[r²SCAN+rVV10] SrPtH2Cl8 (P-1): distance to the convex hull = 49 meV atom⁻¹, cohesive energy of the solid = 3.13 eV per atom, ρ_calc = 3.31 g/cm³, formation enthalpy with spin-orbit coupling = -1.201 eV per atom
[r²SCAN+rVV10] CoNb₃Te₈ (P6̄m2): modulus of the Co atomic spin moment with SO coupling = 0.24 Bohr magnetons, modulus of the Nb atomic spin moment with SO coupling = 0.55 Bohr magnetons, total spin moment M_spin with spin–orbit coupling (SOC) = 1.03 μB per formula unit
[DFT-r2SCAN] BeP2 (C2/c): high-frequency dielectric constant ε∞ = 9.06, vibrational part of the static dielectric constant = 0.27, refractive index = 3.01, Δn = 0.047, reflectance in the transparent region below the gap = 0.251, electronic part of the polarisability (αel) = 8.24 Å³ per formula unit
[DFT-r2SCAN] GdO₈RbTe₂ (C2/c): heat of formation = -1.84 eV per atom
[DFT-r2SCAN] O₈Te₂Zr (C2/c): energy separation to the next conduction band at the CBM = 1.53 eV, minimum splitting between the top two valence bands near the VBM = 0.00 eV, mh* along the lightest direction = 1.26 m₀, hole effective mass in the heaviest direction = 10.7 m₀, abs(Ev↑ − Ev↓) = 0.00 eV, energy separation to the next band at the valence band maximum = 0.11 eV
[r²SCAN+rVV10] C11H9BrN2O2 (P-1): distance to the convex hull = 278 meV atom⁻¹, cohesive energy of the solid = 5.06 eV per atom, ρ_calc = 1.79 g/cm³
[DFT-r2SCAN] CaSc2Se3 (Immm): cell volume per atom = 21.9 Å³ per atom
[r²SCAN+rVV10 with HSE06 band edges] antiperovskite Sr3SnO (Pm-3m), Cl on O's site, in the growth that favours it most (remark: further charges may be stable): formation energy with the Fermi level at midgap = 1.17 eV
[PBE0@PBE] Al₂InSb₃ (Imm2): theoretical band-gap energy = 2.01 eV
[DFT-r2SCAN] MoGaAl4 (Cmc21): heat of formation = -0.15 eV per atom
[r²SCAN+rVV10] Fm-3m K2O(111) on F-43m ZnSe(110): W_sep = 0.224 J/m2, shortest interatomic distance across the interface = 3.27 angstrom, interfacial dipole energy = -1.40 eV
[r²SCAN50] InS (Pnnm), uniaxial [001] strain of +0.5%: theoretical band-gap energy = 4.79 eV; vs experimental value: unstrained InS (orthorhombic, Pnnm): band gap 1.9 eV